Computed values

Q: What does r2SCAN meta-GGA give for MoNiP3W in C2/m?
A: The cell volume V is 336.0 Å³ and the number of formula units Z is 4.

Q: What does optPBE-vdW give for AlC4Hf2Ti in Pmmm?
A: The unit cell volume (8 atoms) is 92.86 Å³.

Q: What does r2SCAN meta-GGA give for Ac2H3Sb in C2/m?
A: The conventional cell volume is 509.0 Å³, the number of formula units Z is 4 and the volume per atom is 21.21 Å³.

Task: estimate the r2SCAN meta-GGA result for CaIn2Pt4Y in P-6m2.
Answer: unit cell volume 162.2 Å³ and number of atoms in the cell 8

Q: What does non-SCC DFTB+LJ (tight binding) give for SiC7 in P-43m?
A: The cell volume V is 58.28 Å³ and the number of atoms in the cell is 8.

Task: estimate the DFT (PBEsol) result for Cr6PdRu in Pm-3.
Answer: unit cell volume (Z = 1) 96.61 Å³

Q: What does r2SCAN meta-GGA give for Ba2CuF2Sb in P6_3/mmc?
A: The volume of the unit cell (12 atoms) is 295.7 Å³ and the volume per atom is 24.64 Å³.

Q: What does EAM (force field) give for D022 TiAl3 in I4/mmm (remark: doubtful: it relaxed to a cell whose proportions differ from the given one's by over 8%)?
A: The unit cell volume (Z = 2) is 133.4 Å³.

Task: estimate the PET-OMat-S (machine-learned potential) result for AgAuTi in I4mm.
Answer: cell volume (Z = 2) 103.0 Å³ and volume per atom 17.17 Å³

Task: estimate the vdW-DF-cx result for AsCV2 MAX phase.
Answer: unit cell volume (8 atoms) 92.80 Å³

Task: estimate the SOGGA result for AuCuLu10 in I4/mmm.
Answer: unit-cell volume (24 atoms) 602.1 Å³

Q: What does r2SCAN meta-GGA give for GaAlAs2 in P-4m2?
A: The unit cell volume is 182.5 Å³ and the number of formula units Z is 2.

Task: estimate the DFT (PBE) result for C6NbSi3Ta2 in P3m1.
Answer: unit cell volume 148.8 Å³ and number of formula units Z 1

Q: What does MACE-MPA-0 (machine-learned potential) give for MoNi3 in Pmmm?
A: The unit cell volume (Z = 1) is 48.33 Å³.

Q: What does rVV10 give for Lu2Ge2O5 in P-3m1?
A: The volume of the conventional unit cell is 130.8 Å³ and the number of formula units Z is 1.

Task: estimate the r2SCAN meta-GGA result for Ba7CaFeY in R-3m.
Answer: cell volume V (hexagonal axes) 3259 Å³, number of atoms in the cell 60 and volume per atom 54.31 Å³

Q: What does MACE-MPA-0 (machine-learned potential) give for CuPt-ordered In2AsSb in R3m?
A: The unit cell volume (hexagonal axes) is 395.4 Å³ and the number of formula units Z is 3.

Task: estimate the HSE06 hybrid DFT result for CrFe3Zr2 in R-3m (remark: not the ground state; doubtful).
Answer: conventional cell volume (hexagonal axes) 300.1 Å³ and number of atoms in the cell 18

Task: estimate the r2SCAN+rVV10 result for CeCsSe4Sn in P2_1/m.
Answer: unit cell volume 465.4 Å³ and number of formula units Z 2

Q: What does PET-OMat-S (machine-learned potential) give for MgO in P42/mnm?
A: The unit cell volume is 102.2 Å³ and the number of formula units Z is 4.

Q: What does LAK give for Al2Be11P24Si11 in P1?
A: The cell volume (48 atoms) is 828.0 Å³.

Task: estimate the MACE-MPA-0 (machine-learned potential) result for MnP-type iridium monosilicide.
Answer: unit cell volume (Z = 4) 115.2 Å³

Q: What does r2SCAN meta-GGA give for Hf3Pb in Cmcm?
A: The unit cell volume (16 atoms) is 351.4 Å³ and the volume per atom is 21.96 Å³.

Q: What does MS1 give for Ba2SrCaO4 in P2/m?
A: The cell volume is 148.2 Å³ and the number of formula units Z is 1.